P-6m2 WC(10-10) on F-43m CdSe(100) was studied in r²SCAN+rVV10 with HSE06 band edges (remark: this method failed a lab check: a barrier's change between two metals on one substrate), where its Schottky barrier height for electrons equals 0.19 eV and its Schottky barrier height for holes equals 1.20 eV.

La₂Sn₅/CdTe(110) was studied in r²SCAN with HSE06 band edges (remark: this method failed its lab check), where its Schottky barrier height for electrons equals -0.19 eV and its Schottky barrier height for holes equals 1.43 eV.

Within r²SCAN+rVV10 with HSE06 band edges, an Ag(110) [Fm3̄m] contact on AlF₃(112̄0) [R3̄c], fit 2 (remark: this method failed a lab check: a barrier's change between two metals on one substrate) is found to have a Schottky barrier height for electrons of 1.11 eV and a Schottky barrier height for holes of 9.64 eV.

Ga in place of Si at the interface of Ti3SiC2(0001) on 4H-SiC(0001) (3.05×10¹⁴ per cm²) was studied in hybrid DFT (HSE06) (remark: the cell has a built-in field; a lone dopant may differ; an idealized interface; the same calculation in r2SCAN failed its lab check on Si and Ge), where its electron injection barrier at the contact equals 1.55 eV and its p-type SBH equals 1.58 eV.

Within r²SCAN+rVV10 with HSE06 band edges, a Bi(0001)/Li₂CO₃(001) stack is found to have a Schottky barrier height for electrons of 3.43 eV.

a Cu(111) [Fm3̄m] contact on AuI(001) [P4₂/ncm] was studied in r²SCAN+rVV10 with HSE06 band edges (remark: this method failed a lab check: a barrier's change between two metals on one substrate), where its Schottky barrier height for electrons equals 1.21 eV and its Schottky barrier height for holes equals 0.895 eV.

Within r²SCAN+rVV10 with HSE06 band edges, a FePt(100) [P4/mmm] contact on Ag₂O₃(110) [Fdd2] (remark: this method failed a lab check: a barrier's change between two metals on one substrate) is found to have a Schottky barrier height for electrons of 0.24 eV and a Schottky barrier height for holes of 1.46 eV.

monolayer PtTe2 on Ru(10-11) was studied in r²SCAN+rVV10 with HSE06 band edges (remark: the sheet didn't stay whole; this method failed a lab check: a barrier's change between two contacts, against spectra), where its Schottky barrier height for electrons equals 1.05 eV and its Schottky barrier height for holes equals -0.396 eV.